Calculated properties

DFT-r2SCAN gives triclinic AgZn16Si15O48 (space group P1) a cell volume V of 888.0 Å³, a number of formula units Z of 1 and a volume per atom of 11.10 Å³.
DFT-r2SCAN gives tetragonal PbLa2S4 (space group I-42d) a cell volume V of 685.2 Å³, a number of formula units Z of 4 and a volume per atom of 24.47 Å³.
PBE+D3 predicts that orthorhombic SnCN2H5Br3 (space group Amm2) has a cell volume V of 425.6 Å³, a number of atoms in the cell of 24 and a volume per atom of 17.74 Å³.
r2SCAN+D3(BJ)-ATM+SOC gives trigonal SrCaAu2Al2 (space group P-3m1) a cell volume V of 138.5 Å³, a number of formula units Z of 1 and a volume per atom of 23.09 Å³.
DFT-r2SCAN predicts that rhombohedral LiAsO3 (space group R-3) has a cell volume V (hexagonal axes, Z = 18) of 1494 Å³ and a volume per atom of 16.60 Å³.
DFT-HSE06 gives LaRh2Si2N (space group I4/mmm) a cell volume V of 188.0 Å³ and a number of formula units Z of 2.
r2SCAN+rVV10 gives YBr (space group P21/m) a cell volume V (12 atoms) of 346.6 Å³ and a volume per atom of 28.88 Å³.
rVV10 predicts that orthorhombic C10H4F2O2S (space group Pnma) has a cell volume V of 837.9 Å³ and a number of atoms in the cell of 76.
EAM (force field) predicts that PtAu5 (space group Cmmm) has a cell volume V (12 atoms) of 212.1 Å³ and a volume per atom of 17.68 Å³.
MS-B86bl gives hexagonal RhAl3 (space group P6_3/mmc) a cell volume V (8 atoms) of 123.0 Å³.
DFT-r2SCAN predicts that tetragonal Li9Sm3Zn4 (space group P4/mmm) has a cell volume V (16 atoms) of 341.6 Å³.
DFT-PBEsol predicts that SrMnRhAs2 (space group F222) has a cell volume V of 379.8 Å³ and a number of formula units Z of 4.